Simulation summary

We ran r2SCAN+rVV10 on triclinic Ag2Cr2O7 (space group #2) and found that its shear elastic modulus is 18 GPa and its modulus of elasticity is 47 GPa.
We ran DFT (r2SCAN) on triclinic YAl6Si18O2N30 (space group #1) and found that its shear elastic modulus is 123 GPa, its modulus of elasticity is 309 GPa, its Poisson's ratio is 0.26, its theoretical density is 3.28 g/cc, its incompressibility K is 214 GPa and its universal anisotropy is 0.08.
We ran DFT (r2SCAN) on tetragonal Nb5Pd2 (space group #139) and found that its shear elastic modulus is 42.5 GPa, its modulus of elasticity is 118 GPa, its Poisson's ratio is 0.39, its theoretical density is 9.37 g/cc, its incompressibility K is 186 GPa and its universal anisotropy is 0.45.
We ran DFT (r2SCAN) on BaMgMo3O8 (space group P63mc) and found that its shear elastic modulus is 47 GPa and its modulus of elasticity is 121 GPa.